1. melt-quenched amorphous LaAlO (atomic ratio La:Al:O = 20:20:60), point defect Ag_i: HSE06 (remark: this method missed its lab check; a learned potential made the glass; often inside a band) trap level σ over sites (vertical transition +2 → +3, energies from Ev) 0.22 eV
2. melt-quenched amorphous SrTiO (atomic ratio Sr:Ti:O = 20:20:60), electrons trapped by the film itself: HSE06 (remark: this method missed its lab check; a learned potential made the glass) trap level σ over sites (vertical transition -1 → 0, energies from Ev) 0.13 eV, trap level σ over sites (vertical transition -2 → -1, energies from Ev) 0.09 eV
3. amorphous Ta2O5, Pd on Ta's site: HSE06 (remark: this method missed its lab check; a learned potential made the glass; only 2 of 6 sites gave a value) trap level σ over sites (vertical transition -3 → -4, energies from Ev) 0.14 eV
4. melt-quenched amorphous InO (atomic ratio In:O = 40:60), point defect Ni_i: HSE06 (remark: this method missed its lab check; a learned potential made the glass) trap level σ over sites (vertical transition +3 → +2, energies from Ev) 0.30 eV
5. melt-quenched amorphous ZrO (atomic ratio Zr:O = 33.3:66.7), point defect W_Zr: HSE06 (remark: this method missed its lab check; a learned potential made the glass) trap level σ over sites (vertical transition +2 → +1, energies from Ev) 0.12 eV, trap level σ over sites (vertical transition +1 → +2, energies from Ev) 0.14 eV, trap level σ over sites (vertical transition +1 → 0, energies from Ev) 0.19 eV, trap level σ over sites (vertical transition 0 → +1, energies from Ev) 0.18 eV, trap level σ over sites (vertical transition -1 → 0, energies from Ev) 0.17 eV
6. melt-quenched amorphous GeO (atomic ratio Ge:O = 33.3:66.7), point defect V_O: HSE06 (remark: this method missed its lab check; a learned potential made the glass; often inside a band) trap level σ over sites (vertical transition +1 → +2, energies from Ev) 0.63 eV, trap level σ over sites (vertical transition 0 → +1, energies from Ev) 0.22 eV, trap level σ over sites (vertical transition -1 → -2, energies from Ev) 0.22 eV
7. melt-quenched amorphous HfSiO (atomic ratio Hf:Si:O = 16.7:16.7:66.7), point defect Al_i: HSE06 (remark: this method missed its lab check; a learned potential made the glass) trap level σ over sites (vertical transition +2 → +3, energies from Ev) 0.70 eV, trap level σ over sites (vertical transition +1 → +2, energies from Ev) 0.60 eV